Tl₂CuNbSe₄ (Fddd)
functional: r²SCAN+rVV10
magnetic moment: 0.00 μB/atom

Li₂CaMgC₄N₂ (Cm), NM calculation
functional: r2SCAN
ρ: 2.20 g/cm^3
atomization energy per atom: 5.11 eV per atom

CsCuWSe₄ (Pma2)
functional: r²SCAN+rVV10
formation enthalpy: -0.65 eV per atom

LaMgPd (P6̄2m)
functional: PBE
shear modulus: 21 GPa
Young's modulus (Y): 57 GPa